DFT results

Au<sub>2</sub>HfIr (P4/mmm, tetragonal) | r2SCAN meta-GGA | average volume per atom 17.0 A^3/atom